CaPaUS6 (space group P-31c) by r2SCAN+rVV10 → mean Bader charge (Ca) 1.59 e, mean Bader charge (Pa) 2.37 e, mean Bader charge (U) 2.20 e, mean Bader charge (S) -1.03 e
RbScO2 (space group No. 122), (101) slab by r2SCAN → surface energy 0.89 J/m²